HfNbNi2Si4 (P4mm, no. 99) by r2SCAN meta-GGA (remark: doubtful) => net moment 1.26 μB/formula unit